{"formula": "monoclinic Mo1 Te6 V2", "sg": "C2/m", "xc": "r2SCAN+rVV10", "maximum ρλ over the transport axes [×10⁻¹⁶ Ω m²]": 137}
{"formula": "monoclinic Au2 Ga5 Mg5", "sg": "C2/m", "xc": "DFT (r2SCAN)", "maximum ρλ over the transport axes [×10⁻¹⁶ Ω m²]": 17.5}
{"formula": "monoclinic Al1 Ga1 Zn1", "sg": "C2/m", "xc": "DFT (r2SCAN)", "maximum ρλ over the transport axes [×10⁻¹⁶ Ω m²]": 9.36}
{"formula": "monoclinic Ag1 Au2 Zn6", "sg": "C2/m", "xc": "DFT (r2SCAN)", "maximum ρλ over the transport axes [×10⁻¹⁶ Ω m²]": 11.4}
{"formula": "Cr2RuRh", "sg": "Pmmn", "xc": "DFT (r2SCAN)", "maximum ρλ over the transport axes [×10⁻¹⁶ Ω m²]": 17.8}
{"formula": "monoclinic Ge3 Ni4 Si1", "sg": "P2_1/m", "xc": "DFT (r2SCAN)", "maximum ρλ over the transport axes [×10⁻¹⁶ Ω m²]": 17.7}
{"formula": "ScGaAl2", "sg": "P4/mmm", "xc": "DFT (r2SCAN)", "maximum ρλ over the transport axes [×10⁻¹⁶ Ω m²]": 13.7}
{"formula": "tetragonal Ge2 Hf1 Sb2 Ti1", "sg": "P4mm", "xc": "DFT (r2SCAN)", "maximum ρλ over the transport axes [×10⁻¹⁶ Ω m²]": 49.6}
{"formula": "orthorhombic Ag2 Y1 Zn5", "sg": "Immm", "xc": "DFT (r2SCAN)", "maximum ρλ over the transport axes [×10⁻¹⁶ Ω m²]": 17.6}
{"formula": "tetragonal Mg1 Sc1 Zr1", "sg": "P4/nmm", "xc": "DFT (r2SCAN)", "maximum ρλ over the transport axes [×10⁻¹⁶ Ω m²]": 38.2}
{"formula": "tetragonal Co2 Cr1 Ni9", "sg": "P4/mmm", "xc": "DFT (r2SCAN)", "maximum ρλ over the transport axes [×10⁻¹⁶ Ω m²]": 12.6, "spin polarisation of the current [%]": 14}
{"formula": "orthorhombic Eu3 O6 Si1", "sg": "Cmc2_1", "xc": "DFT (r2SCAN)", "maximum ρλ over the transport axes [×10⁻¹⁶ Ω m²]": 375, "spin polarisation of the current [%]": 100}
{"formula": "hexagonal Au2 Ba1 Ca1", "sg": "P6_3/mmc", "xc": "DFT (r2SCAN)", "maximum ρλ over the transport axes [×10⁻¹⁶ Ω m²]": 35.1}
{"formula": "In2UTe3", "sg": "C2/m", "xc": "r2SCAN+rVV10", "maximum ρλ over the transport axes [×10⁻¹⁶ Ω m²]": 110, "spin polarisation of the current [%]": -6}
{"formula": "tetragonal Au4 Ge3 Pd1 Sr2", "sg": "P-4m2", "xc": "DFT (r2SCAN)", "maximum ρλ over the transport axes [×10⁻¹⁶ Ω m²]": 30.0}
{"formula": "monoclinic Si2 Sr3 Zn2", "sg": "C2/m", "xc": "DFT (r2SCAN)", "maximum ρλ over the transport axes [×10⁻¹⁶ Ω m²]": 47.4}